Simulation summary

CsRhTe₂ in R-3m | r2SCAN+rVV10 | unit cell volume (hexagonal axes) 365.6 Å³ | number of atoms in the cell 12 | volume per atom 30.47 Å³
PaTaO5 in C2/c | r2SCAN meta-GGA | cell volume V (28 atoms) 397.3 Å³
FeNbO₄ in P2₁/c | r2SCAN+U | unit-cell volume (Z = 2) 134.2 Å³ | volume per atom 11.18 Å³
K₂InBr₅ in C2 | PET-MAD-S 1.6 (machine-learned potential) | unit-cell volume 636.9 Å³ | number of formula units Z 2
Li₂PdAl in F-43m | PET-MAD-S 1.6 (machine-learned potential) | unit-cell volume 225.0 Å³ | number of atoms in the cell 16
Cu3TaSe4 in I-42m | vdW-DF2 | unit cell volume (Z = 2) 395.6 Å³
Fe3InSnPb in Amm2 | DFT (PBEsol) | unit cell volume (Z = 2) 213.8 Å³ | volume per atom 17.81 Å³
Pb₃SSeTe in P3m1 | DFT (PBE) | cell volume 184.1 Å³ | number of atoms in the cell 6